1. SnPbSi2 (R3m, no. 160): HSE06 volume of the unit cell (hexagonal axes, 24 atoms) 676.6 Å³
2. InPO4 (I41/amd): r2SCAN+rVV10 volume of the unit cell (24 atoms) 261.4 Å³